DFT results

SiO$_2$ (C2/m) by DFT (r2SCAN) → E_above_hull 19 meV per atom, cohesive energy per atom 6.45 eV/atom, volumetric mass density 1.81 g/cc; vs observed: SiO2 (hexagonal quartz-like): density = 2.65 g/cm³; SiO2 (phase not stated): cohesive energy = 6.24 eV per atom (atomization enthalpy at 298 K, from measured heats, thermochemical cycle)
CsTiSnBr6 (C2) by r²SCAN+U+rVV10 → E_above_hull 66 meV per atom, volumetric mass density 3.81 g/cc, ΔE$_f$ with SOC -1.340 eV/atom
La$_2$Se$_2$S (Cmc2$_1$) by r²SCAN+rVV10 → E_above_hull 80 meV per atom, cohesive energy per atom 5.73 eV/atom, volumetric mass density 5.57 g/cc
RbSr2CdF8 (Pmmm) by DFT (r2SCAN) → E_above_hull 70 meV per atom, cohesive energy per atom 4.22 eV/atom, volumetric mass density 4.39 g/cc